First-principles data

At the r2SCAN meta-GGA level, a dilute Mg solute in MgTi16Fe15 [Fm-3m] (remark: with the Mg on Ti) shows a solution energy E$_{sol}$ of the solute of 1.13 eV, an E$_{sol}$(dopant) at the solubility limit of 1.13 eV, a ΔV per solute atom of 0.5 Å^3 and an E$_{b}$ (solute–vacancy) of -0.10 eV.